{"compound": "glassy Si0.67B0.19Al0.08Ca0.06O1.805", "method": "r²SCAN+rVV10", "remark": "a learned potential made the glass", "longitudinal speed of sound [km/s]": 5.69, "transverse speed of sound [km/s]": 3.35}